Computed values

PET-MAD-S 1.6 (machine-learned potential) predicts that As1 Ga1 In3 P3 in #8 ((001) biaxial strain, ε = -2.4%) (remark: without LO-TO splitting) has an ω_max(Γ) of 363 cm⁻¹. r2SCAN gives stannite-type Cu₂HgGeS₄ (remark: without LO-TO splitting) an ω_max(Γ) of 373 cm⁻¹. r2SCAN gives CuBiZrS4 in Imma (remark: without LO-TO splitting) an ω_max(Γ) of 337 cm⁻¹. HISS gives Ni1 Y2 Zn1 in #38 (remark: without LO-TO splitting) an ω_max(Γ) of 195 cm⁻¹. PBEsol gives Ge1 Sc2 Se4 in #227 (remark: without LO-TO splitting) an ω_max(Γ) of 274 cm⁻¹. PET-MAD-S 1.6 (machine-learned potential) gives Al5 As4 Ga3 Sb4 in #8 (remark: without LO-TO splitting) an ω_max(Γ) of 401 cm⁻¹. r2SCAN predicts that Al3 B1 N2 P2 in #156 (remark: without LO-TO splitting) has an ω_max(Γ) of 869 cm⁻¹. PET-OMAD-S (machine-learned potential) predicts that Zn2Sn4Se5Te in P3m1 (remark: without LO-TO splitting) has an ω_max(Γ) of 205 cm⁻¹. MACE-MPA-0 (machine-learned potential) gives Hf2TiNi in P4mm (remark: without LO-TO splitting) an ω_max(Γ) of 188 cm⁻¹. PBEsol predicts that Y2In in P63/mmc (remark: without LO-TO splitting) has an ω_max(Γ) of 168 cm⁻¹. r2SCAN predicts that chalcopyrite ZnSnP₂ (ε_[001] = +1.6%, uniaxial) (remark: without LO-TO splitting) has an ω_max(Γ) of 353 cm⁻¹. r2SCAN predicts that Al1 Ga1 O4 Pb1 in #125 (remark: without LO-TO splitting) has an ω_max(Γ) of 787 cm⁻¹. PET-OMAD-S (machine-learned potential) gives BaSrAu2P2 in P-3m1 (on the lattice of BaSrAg2P2) (remark: without LO-TO splitting) an ω_max(Γ) of 200 cm⁻¹. PET-OMat-S (machine-learned potential) predicts that Co4 Sc1 Zn1 in #216 (ε_[111] = +1.5%, uniaxial) (remark: without LO-TO splitting) has an ω_max(Γ) of 340 cm⁻¹. HISS predicts that Fr1 Sc1 Se2 in #166 (remark: without LO-TO splitting) has an ω_max(Γ) of 280 cm⁻¹. PBEsol predicts that B7 N3 P2 Sb2 in #160 (remark: without LO-TO splitting) has an ω_max(Γ) of 1079 cm⁻¹.